Simulation summary

At the PET-OMAD-S (machine-learned potential) level, hexagonal AsTi6Zn2 (P-62m) shows a unit-cell volume of 142.4 Å³ and a number of atoms in the cell of 9.

According to BLYP, hexagonal Ag3LaNi2 (P6/mmm) has a unit-cell volume of 119.0 Å³ and a number of formula units Z of 1.

According to DFT-PBEsol, monoclinic MnNiO2 (C2/m) has a unit-cell volume of 75.36 Å³ and a number of atoms in the cell of 8.

At the optPBE-vdW level, Nb3B4 (Immm) shows a unit-cell volume (Z = 2) of 148.4 Å³.

At the DFT-PBEsol level, hexagonal Li2Pd (P6/mmm) shows a unit-cell volume of 40.55 Å³ and a number of formula units Z of 1.

At the MACE-MPA-0 (machine-learned potential) level, orthorhombic Hf2NbSe8Ti (Cmm2) shows a unit-cell volume (24 atoms) of 604.5 Å³ and a volume per atom of 25.19 Å³.

At the DFT-PBEsol level, rhombohedral ordered PbS0.6Se0.2Te0.2 (R3m) shows a unit-cell volume (hexagonal axes) of 829.2 Å³ and a number of atoms in the cell of 30.

At the MACE-MPA-0 (machine-learned potential) level, cubic AlCuHfNi (F-43m) shows a unit-cell volume of 231.6 Å³, a number of formula units Z of 4 and a volume per atom of 14.48 Å³.

According to DFT-r2SCAN, Rb2AgCl (Cmcm) has a unit-cell volume (16 atoms) of 619.8 Å³ and a volume per atom of 38.74 Å³.

At the r2SCAN+rVV10 level, orthorhombic CrCu2FePd2Pt2 (C222) (remark: not the ground state) shows a unit-cell volume (Z = 2) of 217.4 Å³.

At the DFT-PBEsol level, orthorhombic CsKNa2Te2 (Pmma) shows a unit-cell volume of 441.2 Å³ and a number of formula units Z of 2.

At the SevenNet-0 (machine-learned potential) level, CrMo2Fe6Si3 (Immm) (remark: doubtful: it relaxed to a cell whose proportions differ from the given one's by over 8%) shows a unit-cell volume (24 atoms) of 276.3 Å³ and a volume per atom of 11.51 Å³.

At the r2SCAN+rVV10 level, Li2RhAs (F-43m) shows a unit-cell volume of 205.6 Å³, a number of atoms in the cell of 16 and a volume per atom of 12.85 Å³.

At the DFT-PBE level, trigonal O8Si3Sn (P3m1) shows a unit-cell volume of 237.7 Å³ and a number of formula units Z of 1.

At the PET-MAD-S 1.6 (machine-learned potential) level, tetragonal InN2Sc (P4/mmm) shows a unit-cell volume of 47.93 Å³ and a number of formula units Z of 1.

At the DFT-PBEsol level, triclinic AsBiIn4P2 (P1) shows a unit-cell volume (Z = 1) of 231.3 Å³ and a volume per atom of 28.91 Å³.